Simulation summary

TiPd6Ag (#123)
functional: r2SCAN
density of electronic states at εF: 0.74 per eV per atom

yttrium dialuminide (#194)
functional: r2SCAN
density of electronic states at εF: 0.49 per eV per atom

Ti4Ni3Ga (#166)
functional: r2SCAN
density of electronic states at εF: 1.09 per eV per atom

Ba6Sr2Ag (#187)
functional: r2SCAN
density of electronic states at εF: 0.76 per eV per atom

Ca2MgIn6 (#164)
functional: r2SCAN
density of electronic states at εF: 0.35 per eV per atom

SrPd2Al2 (#129)
functional: r2SCAN
density of electronic states at εF: 0.49 per eV per atom

MnNi15Sb4 (P4/mmm)
functional: r2SCAN
density of electronic states at εF: 0.69 per eV per atom

Fe3Rh (#123)
functional: r2SCAN
density of electronic states at εF: 0.32 per eV per atom

Mg3RhBi (#6)
functional: r2SCAN
density of electronic states at εF: 0.32 per eV per atom

Zr3Pd3Zn2Al (#38)
functional: r2SCAN
density of electronic states at εF: 0.63 per eV per atom

Ti4Cr2C3As3 (#15)
functional: r2SCAN
density of electronic states at εF: 0.51 per eV per atom

Ba2Au5Ga3 (#115)
functional: r2SCAN
density of electronic states at εF: 0.33 per eV per atom